* K₃InCl₄ (Cmmm, no. 65): r2SCAN+rVV10 nearest-neighbour bond length d(K–Cl) 3.09 Å, nearest-neighbour bond length d(In–Cl) 3.16 Å
* CoGaRhS₄ (P4₁22, no. 91): r2SCAN nearest-neighbour bond length d(Co–S) 2.30 Å, nearest-neighbour bond length d(Ga–S) 2.33 Å, nearest-neighbour bond length d(Rh–S) 2.37 Å
* C₈H₁₀N₂OS (P-1, no. 2): r2SCAN+rVV10 nearest-neighbour bond length d(H–N) 1.01 Å, nearest-neighbour bond length d(C–H) 1.08 Å, nearest-neighbour bond length d(C–N) 1.33 Å, nearest-neighbour bond length d(C–O) 1.36 Å, NN C–C separation 1.38 Å, nearest-neighbour bond length d(C–S) 1.71 Å
* Ba₂TaNb₄O₉ (P4/mmm, no. 123): r2SCAN nearest-neighbour bond length d(Ta–O) 1.95 Å, nearest-neighbour bond length d(Nb–O) 2.09 Å, nearest-neighbour bond length d(Ba–O) 2.83 Å
* Ra₃V₂S₈ (R-3m, no. 166): r2SCAN+rVV10 nearest-neighbour bond length d(V–S) 2.13 Å, nearest-neighbour bond length d(Ra–S) 3.17 Å
* CuMnSe₂ (P1, no. 1): r2SCAN nearest-neighbour bond length d(Cu–Se) 2.37 Å, nearest-neighbour bond length d(Mn–Se) 2.50 Å
* BaSr₁₄La (P4/mmm, no. 123): r2SCAN nearest-neighbour bond length d(Sr–La) 4.09 Å, NN Sr–Sr separation 4.10 Å, nearest-neighbour bond length d(Ba–Sr) 4.23 Å
* K₃FeCl₅ (I422, no. 97): r2SCAN+U+rVV10 nearest-neighbour bond length d(Fe–Cl) 2.30 Å, nearest-neighbour bond length d(K–Cl) 3.05 Å
* RbZnPS₄ (P2₁/m, no. 11): r2SCAN+rVV10 nearest-neighbour bond length d(P–S) 2.05 Å, nearest-neighbour bond length d(Zn–S) 2.29 Å, nearest-neighbour bond length d(Rb–S) 3.40 Å
* Ag2PbAuCl6 (P-1): r2SCAN+rVV10 nearest-neighbour bond length d(Au–Cl) 2.43 Å, nearest-neighbour bond length d(Ag–Cl) 2.54 Å, nearest-neighbour bond length d(Pb–Cl) 2.84 Å
* Hg₅I₂ (C2/m, no. 12): r2SCAN+rVV10 NN Hg–Hg separation 2.64 Å, nearest-neighbour bond length d(Hg–I) 2.76 Å
* Cu₆ZnGa₂ (C2/m, no. 12): r2SCAN nearest-neighbour bond length d(Cu–Ga) 2.52 Å, nearest-neighbour bond length d(Cu–Zn) 2.56 Å
* Ba6Zn2Al (Immm): r2SCAN NN Zn–Zn separation 2.47 Å, nearest-neighbour bond length d(Ba–Zn) 3.46 Å, nearest-neighbour bond length d(Ba–Al) 3.62 Å
* YBiO₂Br₂ (P4mm, no. 99): r2SCAN+rVV10 nearest-neighbour bond length d(Y–O) 2.25 Å, nearest-neighbour bond length d(Bi–O) 2.30 Å, nearest-neighbour bond length d(Y–Br) 3.15 Å, nearest-neighbour bond length d(Bi–Br) 3.19 Å
* Li₅ReO₆ (C2/m, no. 12): r2SCAN nearest-neighbour bond length d(Re–O) 1.87 Å, nearest-neighbour bond length d(Li–O) 2.03 Å
* Cs2KAu3Bi2 (R-3m): r2SCAN+rVV10 nearest-neighbour bond length d(Au–Bi) 2.75 Å, NN Cs–Cs separation 3.62 Å, nearest-neighbour bond length d(K–Au) 4.21 Å
* Mn3SiC (Cmcm): r2SCAN nearest-neighbour bond length d(Mn–C) 1.96 Å, nearest-neighbour bond length d(Mn–Si) 2.44 Å
* Y₃Co₂ (Cmmm, no. 65): r2SCAN NN Co–Co separation 2.25 Å, nearest-neighbour bond length d(Y–Co) 2.91 Å
* CaLa2Rh4Ga3 (P-4m2): r2SCAN nearest-neighbour bond length d(Rh–Ga) 2.48 Å, nearest-neighbour bond length d(Ca–Rh) 2.72 Å, nearest-neighbour bond length d(La–Rh) 3.26 Å
* YSc₄Se₅ (Immm, no. 71): r2SCAN nearest-neighbour bond length d(Sc–Se) 2.72 Å, nearest-neighbour bond length d(Y–Se) 2.77 Å
* Ba₂Pd₃ (Cmce, no. 64): r2SCAN NN Pd–Pd separation 2.74 Å, nearest-neighbour bond length d(Ba–Pd) 3.25 Å
* Rh3ZnGa2 (P-3m1): r2SCAN nearest-neighbour bond length d(Rh–Ga) 2.56 Å, nearest-neighbour bond length d(Rh–Zn) 2.59 Å
* RbTmTe₄ (P4/nbm, no. 125): r2SCAN+rVV10 NN Te–Te separation 2.80 Å, nearest-neighbour bond length d(Tm–Te) 3.16 Å, nearest-neighbour bond length d(Rb–Te) 3.73 Å
* BiCu2O2(PO4) (Pnma): r2SCAN nearest-neighbour bond length d(P–O) 1.52 Å, nearest-neighbour bond length d(Cu–O) 1.92 Å, nearest-neighbour bond length d(Bi–O) 2.21 Å